Computed values

Compound; Space group; Functional; Result
CuAu8Al2; #2; r2SCAN meta-GGA; "Cu-site Vzz 2.52 ×10²¹ V/m²; Cu quadrupolar asymmetry parameter ηQ 0.19; size of the Cu NMR quadrupolar coupling CQ 13.4 MHz; highest nuclear quadrupole resonance frequency of copper 6.75 MHz; Al-site Vzz 0.86 ×10²¹ V/m²; Al quadrupolar asymmetry parameter ηQ 0.86"
Ca3Mg4Au4; #71; r2SCAN meta-GGA; "Mg-site Vzz -0.69 ×10²¹ V/m²; Mg quadrupolar asymmetry parameter ηQ 0.25; size of the Mg NMR quadrupolar coupling CQ 3.32 MHz; highest nuclear quadrupole resonance frequency of magnesium 0.985 MHz"
VPtB; #63; r2SCAN meta-GGA; "V-site Vzz 1.72 ×10²¹ V/m²; V quadrupolar asymmetry parameter ηQ 0.07; size of the V NMR quadrupolar coupling CQ 2.16 MHz; highest nuclear quadrupole resonance frequency of vanadium 0.464 MHz"
TlAcMnSe3; #11; r²SCAN+rVV10; "Tl-site Vzz 4.82 ×10²¹ V/m²; Tl quadrupolar asymmetry parameter ηQ 0.60; Mn-site Vzz 2.64 ×10²¹ V/m²; Mn quadrupolar asymmetry parameter ηQ 0.91; size of the Mn NMR quadrupolar coupling CQ 21.0 MHz; highest nuclear quadrupole resonance frequency of manganese 5.64 MHz"
Y15Si9C; #186; r2SCAN meta-GGA; "C-site Vzz -0.09 ×10²¹ V/m²; C quadrupolar asymmetry parameter ηQ 0.00"
Pb2CuUS5; #36; r2SCAN meta-GGA; "Cu-site Vzz 4.38 ×10²¹ V/m²; Cu quadrupolar asymmetry parameter ηQ 0.88; size of the Cu NMR quadrupolar coupling CQ 23.3 MHz; highest nuclear quadrupole resonance frequency of copper 13.0 MHz"
BaTi4O6; Pmm2; r²SCAN+U; "Ba-site Vzz -3.20 ×10²¹ V/m²; Ba quadrupolar asymmetry parameter ηQ 0.23; size of the Ba NMR quadrupolar coupling CQ 18.3 MHz; highest nuclear quadrupole resonance frequency of barium 9.21 MHz"
Eu(OH)At; #62; r2SCAN meta-GGA; "Eu-site Vzz 16.9 ×10²¹ V/m²; Eu quadrupolar asymmetry parameter ηQ 0.68; size of the Eu NMR quadrupolar coupling CQ 368 MHz; highest nuclear quadrupole resonance frequency of europium 103 MHz; O-site Vzz 12.6 ×10²¹ V/m²; O quadrupolar asymmetry parameter ηQ 0.00"
Y5Ni2Al3; #63; r2SCAN meta-GGA; "Ni-site Vzz 6.08 ×10²¹ V/m²; Ni quadrupolar asymmetry parameter ηQ 0.16; size of the Ni NMR quadrupolar coupling CQ 23.8 MHz; highest nuclear quadrupole resonance frequency of nickel 12.0 MHz"
RbZnMnCl5; #15; r²SCAN+U+rVV10; "Rb-site Vzz 4.13 ×10²¹ V/m²; Rb quadrupolar asymmetry parameter ηQ 0.17; size of the Rb NMR quadrupolar coupling CQ 13.3 MHz; highest nuclear quadrupole resonance frequency of rubidium 6.70 MHz; Zn-site Vzz -1.24 ×10²¹ V/m²; Zn quadrupolar asymmetry parameter ηQ 0.65"
Sr6Bi2ON; Fm-3m; r²SCAN+rVV10; N-site Vzz 0.00 ×10²¹ V/m²
C10H9Cl2N3Zn; #2; r²SCAN+rVV10; "Zn-site Vzz -3.33 ×10²¹ V/m²; Zn quadrupolar asymmetry parameter ηQ 0.57; size of the Zn NMR quadrupolar coupling CQ 9.81 MHz; highest nuclear quadrupole resonance frequency of zinc 2.79 MHz"
ordered K1.5Na0.5RhO3; #12; r2SCAN meta-GGA; "Na-site Vzz 1.39 ×10²¹ V/m²; Na quadrupolar asymmetry parameter ηQ 0.12; size of the Na NMR quadrupolar coupling CQ 3.48 MHz; highest nuclear quadrupole resonance frequency of sodium 1.75 MHz; Rh-site Vzz -6.75 ×10²¹ V/m²; Rh quadrupolar asymmetry parameter ηQ 0.09"
Y2NiAl3; #194; r2SCAN meta-GGA; "Y-site Vzz 3.42 ×10²¹ V/m²; Y quadrupolar asymmetry parameter ηQ 0.00; Ni-site Vzz 0.99 ×10²¹ V/m²; Ni quadrupolar asymmetry parameter ηQ 0.00; size of the Ni NMR quadrupolar coupling CQ 3.88 MHz; highest nuclear quadrupole resonance frequency of nickel 1.94 MHz"
β-calcium methanoate; -; r²SCAN+rVV10; "Ca-site Vzz 2.98 ×10²¹ V/m²; Ca quadrupolar asymmetry parameter ηQ 0.34; size of the Ca NMR quadrupolar coupling CQ 2.94 MHz; highest nuclear quadrupole resonance frequency of calcium 0.622 MHz; H-site Vzz 2.49 ×10²¹ V/m²; H quadrupolar asymmetry parameter ηQ 0.03"
RuAsSe; #14; r2SCAN meta-GGA; "Ru-site Vzz -7.98 ×10²¹ V/m²; Ru quadrupolar asymmetry parameter ηQ 0.15; size of the Ru NMR quadrupolar coupling CQ 88.7 MHz; highest nuclear quadrupole resonance frequency of ruthenium 26.5 MHz; As-site Vzz 25.6 ×10²¹ V/m²; As quadrupolar asymmetry parameter ηQ 0.16"
ZnNiSnF6; #149; r²SCAN+U; "Zn-site Vzz 1.09 ×10²¹ V/m²; Zn quadrupolar asymmetry parameter ηQ 0.00; size of the Zn NMR quadrupolar coupling CQ 3.21 MHz; highest nuclear quadrupole resonance frequency of zinc 0.962 MHz; Ni-site Vzz 0.169 ×10²¹ V/m²; Ni quadrupolar asymmetry parameter ηQ 0.01"
Ni3Al2; Fdd2; r2SCAN meta-GGA; "Al-site Vzz 0.95 ×10²¹ V/m²; Al quadrupolar asymmetry parameter ηQ 0.80; size of the Al NMR quadrupolar coupling CQ 3.37 MHz; highest nuclear quadrupole resonance frequency of aluminum 0.923 MHz"
CsPb2CrBr8; #2; r²SCAN+U+rVV10; "Cs-site Vzz -3.50 ×10²¹ V/m²; Cs quadrupolar asymmetry parameter ηQ 0.86; size of the Cs NMR quadrupolar coupling CQ 0.291 MHz; highest nuclear quadrupole resonance frequency of cesium 0.057 MHz; Pb-site Vzz -10.7 ×10²¹ V/m²; Pb quadrupolar asymmetry parameter ηQ 1"
Hf4AuGaC2; #187; r2SCAN meta-GGA; "Ga-site Vzz -17.1 ×10²¹ V/m²; Ga quadrupolar asymmetry parameter ηQ 0.00; size of the Ga NMR quadrupolar coupling CQ 70.5 MHz; highest nuclear quadrupole resonance frequency of gallium 35.3 MHz; C quadrupolar asymmetry parameter ηQ 0.00"
C12H20Cl2N2OPt; #2; r²SCAN+rVV10; "O-site Vzz 17.5 ×10²¹ V/m²; O quadrupolar asymmetry parameter ηQ 0.71; size of the O NMR quadrupolar coupling CQ 10.8 MHz; highest nuclear quadrupole resonance frequency of oxygen 3.00 MHz"
TaNbIn; #107; r2SCAN meta-GGA; "Ta-site Vzz 5.29 ×10²¹ V/m²; Ta quadrupolar asymmetry parameter ηQ 0.00; size of the Ta NMR quadrupolar coupling CQ 406 MHz; highest nuclear quadrupole resonance frequency of tantalum 86.9 MHz; Nb-site Vzz 2.17 ×10²¹ V/m²; Nb quadrupolar asymmetry parameter ηQ 0.00"
La2RhZn16; #160; r2SCAN meta-GGA; "Rh-site Vzz 2.16 ×10²¹ V/m²; Rh quadrupolar asymmetry parameter ηQ 0.00"
Sr2Pd3AuGa4; #115; r2SCAN meta-GGA; "Sr-site Vzz 0.93 ×10²¹ V/m²; Sr quadrupolar asymmetry parameter ηQ 0.58; size of the Sr NMR quadrupolar coupling CQ 6.88 MHz; highest nuclear quadrupole resonance frequency of strontium 1.11 MHz"
SrCaPdAg; #38; r2SCAN meta-GGA; "Sr-site Vzz 0.98 ×10²¹ V/m²; Sr quadrupolar asymmetry parameter ηQ 0.70; size of the Sr NMR quadrupolar coupling CQ 7.22 MHz; highest nuclear quadrupole resonance frequency of strontium 1.15 MHz; Ca-site Vzz 0.97 ×10²¹ V/m²; Ca quadrupolar asymmetry parameter ηQ 0.78"
Ca2Y2Zn3; #166; r2SCAN meta-GGA; "Ca-site Vzz -1.23 ×10²¹ V/m²; Ca quadrupolar asymmetry parameter ηQ 0.00; size of the Ca NMR quadrupolar coupling CQ 1.21 MHz; highest nuclear quadrupole resonance frequency of calcium 0.260 MHz; Y-site Vzz 3.44 ×10²¹ V/m²; Y quadrupolar asymmetry parameter ηQ 0.00"
Zr2RuAu; #123; r2SCAN meta-GGA; "Zr-site Vzz 0.11 ×10²¹ V/m²; Zr quadrupolar asymmetry parameter ηQ 0.00; Ru quadrupolar asymmetry parameter ηQ 0.00"
YCrSe3; #62; r2SCAN meta-GGA; "Y-site Vzz -3.61 ×10²¹ V/m²; Y quadrupolar asymmetry parameter ηQ 0.79; Cr-site Vzz -1.24 ×10²¹ V/m²; Cr quadrupolar asymmetry parameter ηQ 0.94; size of the Cr NMR quadrupolar coupling CQ 4.51 MHz; highest nuclear quadrupole resonance frequency of chromium 2.57 MHz"
IrSnP; P21/c; r2SCAN meta-GGA; "Sn-site Vzz 16.8 ×10²¹ V/m²; Sn quadrupolar asymmetry parameter ηQ 0.24; P-site Vzz -3.76 ×10²¹ V/m²; P quadrupolar asymmetry parameter ηQ 0.45"
Th8In; #139; r2SCAN meta-GGA; "In-site Vzz -1.98 ×10²¹ V/m²; In quadrupolar asymmetry parameter ηQ 0.00; size of the In NMR quadrupolar coupling CQ 37.0 MHz; highest nuclear quadrupole resonance frequency of indium 6.17 MHz"
Sc3Mg3CuGe2; #189; r2SCAN meta-GGA; "Ge-site Vzz -3.31 ×10²¹ V/m²; Ge quadrupolar asymmetry parameter ηQ 0.00; size of the Ge NMR quadrupolar coupling CQ 15.7 MHz; highest nuclear quadrupole resonance frequency of germanium 2.62 MHz"
CaSbO(AsO4); #19; r2SCAN meta-GGA; "Ca-site Vzz -2.31 ×10²¹ V/m²; Ca quadrupolar asymmetry parameter ηQ 0.85; size of the Ca NMR quadrupolar coupling CQ 2.27 MHz; highest nuclear quadrupole resonance frequency of calcium 0.450 MHz; Sb-site Vzz -54.4 ×10²¹ V/m²; Sb quadrupolar asymmetry parameter ηQ 0.24"